Simulation summary

| Compound | Symmetry | Method | p-type Fermi-level pinning energy relative to the G₀W₀ valence band maximum [eV] | n-type Fermi-level limit below the G₀W₀ conduction band edge [eV] |
|---|---|---|---|---|
| LuBiO<sub>4</sub> (lutetium bismuth oxide) | P2/c | r²SCAN for the defects, against the other code's G0W0 band edges | 1.45 | -0.24 |